{"formula": "C16H8Cl2Cu2N4O2", "sg": "P-1", "xc": "hybrid DFT (HSE06)", "calculated smallest direct gap [eV]": 1.02, "calculated band gap with SOC [eV]": 0.80}
{"formula": "BaAgF4", "sg": "I4/mcm", "xc": "DFT (r2SCAN)", "calculated smallest direct gap [eV]": 1.42}
{"formula": "Sc4In2O9", "sg": "P-1", "xc": "hybrid DFT (HSE06)", "calculated smallest direct gap [eV]": 5.12}
{"formula": "K2PtF6", "sg": "P-3m1", "xc": "hybrid DFT (HSE06)", "calculated smallest direct gap [eV]": 4.87, "calculated band gap with SOC [eV]": 4.67, "calculated minimum direct band gap with spin-orbit coupling [eV]": 4.67}
{"formula": "Cs3FeBr5", "sg": "I4/mcm", "xc": "hybrid DFT (HSE06)", "calculated smallest direct gap [eV]": 3.51}
{"formula": "In3AsP2", "sg": "Cc", "xc": "hybrid DFT (HSE06)", "calculated smallest direct gap [eV]": 1.07, "calculated band gap with SOC [eV]": 1.01}
{"formula": "Cs4SnSiSe6", "sg": "Cm", "xc": "hybrid DFT (HSE06)", "calculated smallest direct gap [eV]": 2.78, "calculated band gap with SOC [eV]": 2.77, "calculated minimum direct band gap with spin-orbit coupling [eV]": 2.77}
{"formula": "K2Cu2NpSe4", "sg": "C2/m", "xc": "hybrid DFT (HSE06)", "calculated smallest direct gap [eV]": 1.41}
{"formula": "C18H26Cl2N2", "sg": "P-1", "xc": "hybrid DFT (HSE06)", "calculated smallest direct gap [eV]": 3.40, "calculated band gap with SOC [eV]": 3.36}
{"formula": "Mn2ThO6", "sg": "C2/m", "xc": "hybrid DFT (HSE06)", "calculated smallest direct gap [eV]": 2.22, "calculated band gap with SOC [eV]": 2.15}
{"formula": "BaNi3FeO8", "sg": "C2/m", "xc": "hybrid DFT (HSE06)", "calculated smallest direct gap [eV]": 2.31}
{"formula": "C10H16Ag2Br4N4", "sg": "P21/c", "xc": "hybrid DFT (HSE06)", "calculated smallest direct gap [eV]": 4.16, "calculated band gap with SOC [eV]": 4.13}
{"formula": "LiGaCl4 (lithium tetrachlorogallate)", "sg": "I-4", "xc": "hybrid DFT (HSE06)", "calculated smallest direct gap [eV]": 6.18, "calculated band gap with SOC [eV]": 6.16}
{"formula": "Al5As3Se3", "sg": "Pmm2", "xc": "hybrid DFT (HSE06)", "calculated smallest direct gap [eV]": 2.07}
{"formula": "CdGa2SnAs4", "sg": "I-42m", "xc": "hybrid DFT (HSE06)", "calculated smallest direct gap [eV]": 0.63, "calculated band gap with SOC [eV]": 0.51, "calculated minimum direct band gap with spin-orbit coupling [eV]": 0.51}
{"formula": "C12H22CdN4O14", "sg": "P-1", "xc": "hybrid DFT (HSE06)", "calculated smallest direct gap [eV]": 4.37, "calculated band gap with SOC [eV]": 4.36}
{"formula": "K2HgSnTe4", "sg": "I-4", "xc": "hybrid DFT (HSE06)", "calculated smallest direct gap [eV]": 1.48}
{"formula": "dimorphite (tetraarsenic trisulfide)", "xc": "BLYP", "remark": "it relaxed far from the starting structure", "calculated smallest direct gap [eV]": 2.79}
{"formula": "C16H12O", "sg": "P-1", "xc": "hybrid DFT (HSE06)", "calculated smallest direct gap [eV]": 3.91, "calculated band gap with SOC [eV]": 3.86}
{"formula": "Eu2AsI", "sg": "R-3m", "xc": "hybrid DFT (HSE06)", "calculated smallest direct gap [eV]": 0.98}
{"formula": "Cs2K4Be2O5", "sg": "C2/m", "xc": "hybrid DFT (HSE06)", "calculated smallest direct gap [eV]": 4.16, "calculated band gap with SOC [eV]": 4.15}
{"formula": "C11H7ClFN3O", "sg": "P-1", "xc": "r²SCAN+rVV10", "calculated smallest direct gap [eV]": 3.06}
{"formula": "H-type lanthanum pyrosilicate", "sg": "P-1", "xc": "hybrid DFT (HSE06)", "calculated smallest direct gap [eV]": 6.86}
{"formula": "CaTiN2", "sg": "Pmmn", "xc": "hybrid DFT (HSE06)", "calculated smallest direct gap [eV]": 1.84}